- Sr₂Bi₃ (Pnna, #52): r2SCAN+rVV10 lightness (L*) 73, redness (a*) 3, CIELAB b* 4, C*_ab 5
- NaLi₃V₄O₁₂ (C2, #5): r2SCAN meta-GGA ΔE(VB1–VB2) 0.10 eV